Crystal, Symmetry, Method, Result
Ga5 Zn1, "P4/mmm, tetragonal", DFT (r2SCAN), Fermi-level DOS projected onto Zn 3d orbitals (per eV per Zn atom) 0.009; Fermi-level DOS projected onto Ga 4s orbitals (per eV per Ga atom) 0.12; Fermi-level DOS projected onto Ga 4p orbitals (per eV per Ga atom) 0.23
Cu3(P2O7)2, P21/c, DFT (r2SCAN), Fermi-level DOS projected onto Cu 3d orbitals (per eV per Cu atom) 0.39; Fermi-level DOS projected onto P 3p orbitals (per eV per P atom) 0.009; Fermi-level DOS projected onto O 2p orbitals (per eV per O atom) 0.081
Cr1 P1 Zr1, "Pnma, orthorhombic", DFT (r2SCAN), Fermi-level DOS projected onto Zr 4d orbitals (per eV per Zr atom) 0.31; Fermi-level DOS projected onto Cr 3d orbitals (per eV per Cr atom) 0.36; Fermi-level DOS projected onto P 3p orbitals (per eV per P atom) 0.044
Ru1 Y3, "Cmcm, orthorhombic", DFT (r2SCAN), Fermi-level DOS projected onto Y 4d orbitals (per eV per Y atom) 0.91; Fermi-level DOS projected onto Ru 4d orbitals (per eV per Ru atom) 0.37
Ge6 Y5, "Cmmm, orthorhombic", DFT (r2SCAN), Fermi-level DOS projected onto Y 4d orbitals (per eV per Y atom) 0.51; Fermi-level DOS projected onto Ge 4s orbitals (per eV per Ge atom) 0.027; Fermi-level DOS projected onto Ge 4p orbitals (per eV per Ge atom) 0.21
Ca2 In1 Si1, "P2₁/m, monoclinic", DFT (r2SCAN), Fermi-level DOS projected onto Ca 3d orbitals (per eV per Ca atom) 0.31; Fermi-level DOS projected onto In 5s orbitals (per eV per In atom) 0.016; Fermi-level DOS projected onto In 5p orbitals (per eV per In atom) 0.55; Fermi-level DOS projected onto Si 3p orbitals (per eV per Si atom) 0.26
O5 Rb5 U1, "C2/m, monoclinic", r2SCAN+U, Fermi-level DOS projected onto U 6d orbitals (per eV per U atom) 0.001; Fermi-level DOS projected onto U 5f orbitals (per eV per U atom) 0.015; Fermi-level DOS projected onto O 2p orbitals (per eV per O atom) 0.008
Al2 La1 Mg3, "Immm, orthorhombic", DFT (r2SCAN), Fermi-level DOS projected onto La 5d orbitals (per eV per La atom) 0.53; Fermi-level DOS projected onto La 4f orbitals (per eV per La atom) 0.054; Fermi-level DOS projected onto Al 3p orbitals (per eV per Al atom) 0.25